DFT results

We ran HSE06 on V₃MoO₆ (C2) and found that its unit cell volume is 415.2 Å³ and its number of atoms in the cell is 40.

We ran r2SCAN+rVV10 on forsterite (Mg₂SiO₄) and found that its unit cell volume is 286.7 Å³ and its number of atoms in the cell is 28.

When CoFe (R3̄m) is calculated with SevenNet-l3i5 (machine-learned potential), the unit cell volume (hexagonal axes, Z = 6) is 125.5 Å³.

We ran PBEsol on BaSr₂Au₆ (P6/mmm) and found that its volume of the unit cell (9 atoms) is 228.0 Å³ and its volume per atom is 25.34 Å³.

We ran r²SCAN on Zr₂Rh (I4/mcm) and found that its cell volume (12 atoms) is 238.6 Å³ and its volume per atom is 19.88 Å³.

When Mn₄Se₃S (P6̄m2) is calculated with r2SCAN+rVV10, the conventional cell volume is 150.0 Å³ and the number of formula units Z is 1.

We ran r²SCAN on Co₉Ni₄H₃ (R3̄m) and found that its unit cell volume (hexagonal axes, 48 atoms) is 436.8 Å³ and its volume per atom is 9.100 Å³.

When Na₂Au₃TlAs₂ (R3̄m) is calculated with r²SCAN, the volume of the unit cell (hexagonal axes, Z = 3) is 566.6 Å³.

When HfCo2In (Fm-3m) is calculated with HSE06 (remark: doubtful), the unit cell volume (16 atoms) is 261.4 Å³.

When Sr₂CrOsO₆ (Pmma) is calculated with r2SCAN+U, the volume of the conventional unit cell (20 atoms) is 238.6 Å³.

When HfZrGe (P4/nmm) is calculated with r²SCAN, the unit cell volume is 118.3 Å³ and the number of formula units Z is 2.

When LaLu₂Cu (P4mm) is calculated with r2SCAN+SOC, the volume of the unit cell is 106.2 Å³ and the number of formula units Z is 1.

When BaSr2CaSb2O (I4mm) is calculated with r²SCAN, the cell volume V is 439.9 Å³, the number of atoms in the cell is 14 and the volume per atom is 31.42 Å³.

When ScNi₄N₅ (P4/mmm) is calculated with MACE-MPA-0 (machine-learned potential), the conventional cell volume is 138.7 Å³, the number of atoms in the cell is 10 and the volume per atom is 13.87 Å³.

We ran MACE-MPA-0 (machine-learned potential) on PrH₃O₃ (P6₃/m) and found that its unit cell volume (14 atoms) is 141.9 Å³.

When YRhTe (F-43m) is calculated with OFR2, the unit cell volume is 269.0 Å³, the number of formula units Z is 4 and the volume per atom is 22.42 Å³.

When K₂Fe₅S₆ (F222) is calculated with r²SCAN, the unit-cell volume is 1174 Å³, the number of atoms in the cell is 52 and the volume per atom is 22.58 Å³.

When TiRuCN (P3m1) is calculated with PBEsol, the cell volume (4 atoms) is 44.71 Å³.

When CaSc₄Ge₃O₁₃ (P6₃) is calculated with r²SCAN, the volume of the conventional unit cell (42 atoms) is 504.8 Å³ and the volume per atom is 12.02 Å³.

When NaLiBe2F6 (I-42d) is calculated with r2SCAN+rVV10, the cell volume is 492.4 Å³ and the number of formula units Z is 4.

When Hg₃SeTe₂ (P3m1) is calculated with r2SCAN+D3(BJ), the conventional cell volume is 394.6 Å³ and the number of atoms in the cell is 12.

When ScTa₂Pt₉ (P4/mmm) is calculated with r²SCAN, the cell volume is 188.4 Å³ and the number of formula units Z is 1.

We ran r²SCAN on Pt2NiIn (P4/mmm) and found that its conventional cell volume is 60.68 Å³ and its number of atoms in the cell is 4.

We ran HSE06 on SrBi₂O₄ (C2/m) and found that its cell volume is 565.0 Å³ and its number of atoms in the cell is 28.